Computed values

Compound  Space group  Functional  Result
intermetallic BaMgIn<sub>11</sub>  C2/m  r2SCAN meta-GGA  unit cell volume 717.9 Å³; number of atoms in the cell 26; volume per atom 27.61 Å³
KAgZn3SO3  Cm  r2SCAN meta-GGA  cell volume 290.9 Å³; number of atoms in the cell 18
Re4FeAlB2  P-6m2  r2SCAN meta-GGA  unit-cell volume 100.8 Å³; number of atoms in the cell 8; volume per atom 12.60 Å³
intermetallic MnCo<sub>4</sub>Ni<sub>8</sub>  C2/m  MEAM (force field)  unit cell volume (Z = 2) 288.2 Å³
sodium tantalum niobium oxide Na<sub>3</sub>TaNb<sub>2</sub>O<sub>9</sub>  Amm2  MACE-MPA-0+D3(BJ) (machine-learned potential)  volume of the unit cell 381.4 Å³; number of formula units Z 2
cadmium manganese tin oxide CdMn<sub>2</sub>SnO<sub>6</sub>  R3  MACE-MPA-0 (machine-learned potential)  unit cell volume (hexagonal axes, 30 atoms) 360.7 Å³; volume per atom 12.02 Å³
tungsten molybdenum selenide WMoSe<sub>4</sub>  P-6m2  GFN1-xTB (tight binding)  unit cell volume 116.1 Å³; number of formula units Z 1
NaAgCu2O4  C2/m  HSE06 hybrid DFT  unit cell volume 197.6 Å³; number of atoms in the cell 16
PbLi<sub>2</sub>GeS<sub>4</sub>  I-42m  DFT (PBEsol)  unit cell volume (Z = 2) 324.3 Å³
intermetallic VPd<sub>4</sub>Au<sub>3</sub>  I4/mmm  r2SCAN meta-GGA  volume of the unit cell (Z = 2) 252.5 Å³
CdMgC<sub>2</sub>N<sub>4</sub>  R-3m  PET-OMat-S (machine-learned potential)  cell volume (hexagonal axes, 24 atoms) 300.2 Å³
tantalum titanium nitride TaTi<sub>2</sub>N<sub>3</sub>  P-6m2  DFT (PBE)  unit cell volume 61.61 Å³; number of formula units Z 1
intermetallic W<sub>2</sub>Ru<sub>3</sub>Al  P4/mmm  DFT (PBEsol)  unit cell volume (Z = 1) 84.60 Å³
CsICl<sub>2</sub>  R-3m  r²SCAN+rVV10  unit cell volume (hexagonal axes) 411.4 Å³; number of formula units Z 3; volume per atom 34.28 Å³
ordered MgTe<sub>0.25</sub>S<sub>0.75</sub>  R3m  r²SCAN+rVV10  volume of the unit cell (hexagonal axes) 598.3 Å³; number of atoms in the cell 24; volume per atom 24.93 Å³
Ni15GaAl4  P4/mmm  r2SCAN meta-GGA  unit-cell volume 219.8 Å³; number of formula units Z 1; volume per atom 10.99 Å³
intermetallic LiAg<sub>3</sub>  I4/mmm  r2SCAN meta-GGA  conventional cell volume (8 atoms) 132.4 Å³
magnesium hafnium indium carbide MgHf<sub>4</sub>InC<sub>2</sub>  P-6m2  r²SCAN+D3(BJ)-ATM  conventional cell volume (8 atoms) 142.0 Å³
Zr2CI2  P-3m1  r²SCAN+rVV10  unit cell volume (Z = 1) 114.6 Å³
AlGaN2  P3m1  PET-OMAD-S (machine-learned potential)  unit cell volume 43.72 Å³; number of atoms in the cell 4
HgCu<sub>2</sub>SiSe<sub>4</sub>  I-42m  DFT (PBEsol)  volume of the conventional unit cell (Z = 2) 352.7 Å³
V  Im-3m  DFT-LDA  cell volume V 25.11 Å³; number of atoms in the cell 2
Ca<sub>4</sub>SiP<sub>4</sub>  P4<sub>2</sub>/nmc  r2SCAN meta-GGA  unit cell volume (Z = 2) 416.9 Å³; volume per atom 23.16 Å³
ScFeAl  Amm2  r2SCAN meta-GGA  volume of the unit cell 388.8 Å³; number of atoms in the cell 24; volume per atom 16.20 Å³
ruthenium oxide RuO<sub>4</sub>  I-42m  rVV10  conventional cell volume 151.8 Å³; number of atoms in the cell 10; volume per atom 15.18 Å³
lanthanum silver silicide LaAgSi<sub>2</sub>  Cmcm  r2SCAN meta-GGA  conventional cell volume 328.2 Å³; number of formula units Z 4
titanium iridium phosphide TiIr<sub>5</sub>P  P4/mmm  r2SCAN meta-GGA  unit cell volume (Z = 1) 100.3 Å³
scandium hafnium zirconium nitride ScHfZr<sub>2</sub>N<sub>4</sub>  P2/m  HSE06 hybrid DFT  volume of the unit cell 93.03 Å³; number of formula units Z 1
intermetallic SrAu  Pnma  DFT (PBEsol)  volume of the unit cell 226.4 Å³; number of formula units Z 4; volume per atom 28.30 Å³
PI<sub>3</sub>  R-3  r²SCAN+D3(BJ)  conventional cell volume (hexagonal axes, 24 atoms) 950.3 Å³
GeZrO3  Pm-3m  vdW-DF-cx  unit cell volume 68.97 Å³; number of formula units Z 1; volume per atom 13.79 Å³
AgFeO<sub>4</sub>Se  P1  r²SCAN+U+rVV10  unit cell volume (Z = 6) 539.7 Å³; volume per atom 12.85 Å³